{"compound": "Fe₉O₁₆Ti₃", "space_group": "P-1, no. 2", "method": "derived from the RPA on the spins' coupling (on r²SCAN+U's orbitals)", "EFM − E_AFM for the lowest antiparallel configuration (RPA) [meV per magnetic atom]": 75}